Pt2RhZn [P4/mmm] by DFT (r2SCAN) -> mean Bader basin volume V_Bader of Rh 13.8 Å³, mean Bader basin volume V_Bader of Pt 16.9 Å³, mean Bader basin volume V_Bader of Zn 10.1 Å³
CdCl6LiMn [P42nm] by r²SCAN+U -> mean Bader basin volume V_Bader of Li 3.7 Å³, mean Bader basin volume V_Bader of Cd 16.3 Å³, mean Bader basin volume V_Bader of Mn 9.7 Å³, mean Bader basin volume V_Bader of Cl 30.0 Å³
Mg2Sr3 [R-3c] by DFT (r2SCAN) -> mean Bader basin volume V_Bader of Sr 30.6 Å³, mean Bader basin volume V_Bader of Mg 56.8 Å³
BiTi6Zn [P-6m2] by DFT (r2SCAN) -> mean Bader basin volume V_Bader of Ti 15.1 Å³, mean Bader basin volume V_Bader of Zn 21.2 Å³, mean Bader basin volume V_Bader of Bi 29.5 Å³
NbPt14W [P4/mmm] by DFT (r2SCAN) -> mean Bader basin volume V_Bader of Nb 11.2 Å³, mean Bader basin volume V_Bader of W 12.3 Å³, mean Bader basin volume V_Bader of Pt 15.9 Å³
CaLa3Ti4O12 [Pm] by r²SCAN+U -> mean Bader basin volume V_Bader of Ca 11.9 Å³, mean Bader basin volume V_Bader of La 17.4 Å³, mean Bader basin volume V_Bader of Ti 7.4 Å³, mean Bader basin volume V_Bader of O 12.6 Å³
B2F8In3 [R-3m] by DFT (r2SCAN) -> mean Bader basin volume V_Bader of In 30.1 Å³, mean Bader basin volume V_Bader of B 1.0 Å³, mean Bader basin volume V_Bader of F 15.4 Å³
AlB2Ta5 [I4/mcm] by DFT (r2SCAN) -> mean Bader basin volume V_Bader of Ta 15.8 Å³, mean Bader basin volume V_Bader of Al 13.9 Å³, mean Bader basin volume V_Bader of B 11.2 Å³
AlPO4 [P6222] by DFT (r2SCAN) -> mean Bader basin volume V_Bader of Al 3.5 Å³, mean Bader basin volume V_Bader of P 2.6 Å³, mean Bader basin volume V_Bader of O 19.7 Å³
In2Mg6Ni [P-62m] by DFT (r2SCAN) -> mean Bader basin volume V_Bader of Mg 8.0 Å³, mean Bader basin volume V_Bader of Ni 45.2 Å³, mean Bader basin volume V_Bader of In 46.1 Å³
F8InMg2Na [Cmmm] by DFT (r2SCAN) -> mean Bader basin volume V_Bader of Na 7.4 Å³, mean Bader basin volume V_Bader of Mg 4.7 Å³, mean Bader basin volume V_Bader of In 11.0 Å³, mean Bader basin volume V_Bader of F 15.1 Å³
C8H5Br2NO4 [P21/c] by r²SCAN+rVV10 -> mean Bader basin volume V_Bader of C 9.0 Å³, mean Bader basin volume V_Bader of H 6.1 Å³, mean Bader basin volume V_Bader of O 15.5 Å³, mean Bader basin volume V_Bader of N 6.8 Å³, mean Bader basin volume V_Bader of Br 33.5 Å³
AgAl4La2Zn3 [P-4m2] by DFT (r2SCAN) -> mean Bader basin volume V_Bader of La 23.3 Å³, mean Bader basin volume V_Bader of Ag 26.0 Å³, mean Bader basin volume V_Bader of Zn 23.3 Å³, mean Bader basin volume V_Bader of Al 15.0 Å³
C6H18Cl4MnN2 [P21/c] by r²SCAN+rVV10 -> mean Bader basin volume V_Bader of N 12.5 Å³, mean Bader basin volume V_Bader of H 5.8 Å³, mean Bader basin volume V_Bader of Mn 11.1 Å³, mean Bader basin volume V_Bader of C 8.4 Å³, mean Bader basin volume V_Bader of Cl 30.2 Å³
Cs2LiNp3S8 [P1] by r²SCAN+rVV10 -> mean Bader basin volume V_Bader of Cs 39.0 Å³, mean Bader basin volume V_Bader of Li 4.1 Å³, mean Bader basin volume V_Bader of Np 18.8 Å³, mean Bader basin volume V_Bader of S 33.4 Å³
Ba3Pd2In3 [Cmcm] by DFT (r2SCAN) -> mean Bader basin volume V_Bader of Ba 30.6 Å³, mean Bader basin volume V_Bader of Pd 29.0 Å³, mean Bader basin volume V_Bader of In 33.6 Å³
BeCl4GaK [P21/m] by r²SCAN+rVV10 -> mean Bader basin volume V_Bader of K 20.2 Å³, mean Bader basin volume V_Bader of Be 1.8 Å³, mean Bader basin volume V_Bader of Ga 25.5 Å³, mean Bader basin volume V_Bader of Cl 31.2 Å³
CuNiRh2 [P4mm] by DFT (r2SCAN) -> mean Bader basin volume V_Bader of Ni 11.0 Å³, mean Bader basin volume V_Bader of Rh 14.0 Å³, mean Bader basin volume V_Bader of Cu 11.0 Å³
Nb2NiO6 [P-1] by r²SCAN+U -> mean Bader basin volume V_Bader of Ni 8.8 Å³, mean Bader basin volume V_Bader of Nb 10.1 Å³, mean Bader basin volume V_Bader of O 13.8 Å³
WNiP2 [P63/mmc] by DFT (r2SCAN) -> mean Bader basin volume V_Bader of W 13.9 Å³, mean Bader basin volume V_Bader of Ni 9.8 Å³, mean Bader basin volume V_Bader of P 15.0 Å³
Ac3CeK3O8 [R-3m] by DFT (r2SCAN) -> mean Bader basin volume V_Bader of K 21.1 Å³, mean Bader basin volume V_Bader of Ce 16.4 Å³, mean Bader basin volume V_Bader of Ac 23.6 Å³, mean Bader basin volume V_Bader of O 18.7 Å³
SrNiZn2Ga [P4/mmm] by DFT (r2SCAN) -> mean Bader basin volume V_Bader of Sr 19.6 Å³, mean Bader basin volume V_Bader of Ni 15.8 Å³, mean Bader basin volume V_Bader of Zn 20.6 Å³, mean Bader basin volume V_Bader of Ga 22.7 Å³
ZrTi2O6 [Cm] by DFT (r2SCAN) -> mean Bader basin volume V_Bader of Zr 10.4 Å³, mean Bader basin volume V_Bader of Ti 6.9 Å³, mean Bader basin volume V_Bader of O 13.3 Å³
C14H14BrNO4 [P21] by r²SCAN+rVV10 -> mean Bader basin volume V_Bader of C 9.0 Å³, mean Bader basin volume V_Bader of H 6.3 Å³, mean Bader basin volume V_Bader of O 15.7 Å³, mean Bader basin volume V_Bader of N 6.6 Å³, mean Bader basin volume V_Bader of Br 39.5 Å³
CeCuNTe [P4/nmm] by DFT (r2SCAN) -> mean Bader basin volume V_Bader of Ce 18.3 Å³, mean Bader basin volume V_Bader of Cu 14.4 Å³, mean Bader basin volume V_Bader of N 13.2 Å³, mean Bader basin volume V_Bader of Te 31.5 Å³
Mn2Ni3Si [P63/mmc] by DFT (r2SCAN) -> mean Bader basin volume V_Bader of Mn 11.3 Å³, mean Bader basin volume V_Bader of Ni 12.3 Å³, mean Bader basin volume V_Bader of Si 12.1 Å³
C2Nb2Zr [Immm] by DFT (r2SCAN) -> mean Bader basin volume V_Bader of Zr 14.3 Å³, mean Bader basin volume V_Bader of Nb 15.5 Å³, mean Bader basin volume V_Bader of C 12.8 Å³
BaGa3Mn [Pm-3m] by DFT (r2SCAN) -> mean Bader basin volume V_Bader of Ba 26.4 Å³, mean Bader basin volume V_Bader of Mn 14.8 Å³, mean Bader basin volume V_Bader of Ga 23.6 Å³
Ti8AlSb2 [C2/m] by DFT (r2SCAN) -> mean Bader basin volume V_Bader of Ti 14.8 Å³, mean Bader basin volume V_Bader of Al 21.6 Å³, mean Bader basin volume V_Bader of Sb 29.5 Å³
AgCl6K2Pu [P21/c] by r²SCAN+U -> mean Bader basin volume V_Bader of K 21.8 Å³, mean Bader basin volume V_Bader of Ag 19.9 Å³, mean Bader basin volume V_Bader of Pu 20.3 Å³, mean Bader basin volume V_Bader of Cl 33.7 Å³
Al2O6SrTe [C2/c] by DFT (r2SCAN) -> mean Bader basin volume V_Bader of Sr 16.2 Å³, mean Bader basin volume V_Bader of Al 3.6 Å³, mean Bader basin volume V_Bader of Te 16.7 Å³, mean Bader basin volume V_Bader of O 16.5 Å³
Hf2Pt4Zn3 [C2/m] by DFT (r2SCAN) -> mean Bader basin volume V_Bader of Hf 12.2 Å³, mean Bader basin volume V_Bader of Pt 20.3 Å³, mean Bader basin volume V_Bader of Zn 12.1 Å³